Simulation summary

Ag2In2TeS3 [C2] by HSE06 hybrid DFT → theoretical least direct gap 1.32 eV, theoretical band gap with spin-orbit coupling 1.27 eV, theoretical least direct gap with spin-orbit coupling 1.27 eV
C$_{9}$H$_{19}$Br$_{2}$N$_{3}$O$_{5}$Pt [P$\bar{1}$] by r²SCAN+rVV10 → theoretical least direct gap 2.43 eV, theoretical band gap with spin-orbit coupling 2.33 eV
barium cerium copper telluride (BaCeCuTe$_{3}$) [Cmcm] by HSE06 hybrid DFT → theoretical least direct gap 1.67 eV
Magnéli phase V$_{7}$O$_{13}$ by HSE06 hybrid DFT → theoretical least direct gap 0.48 eV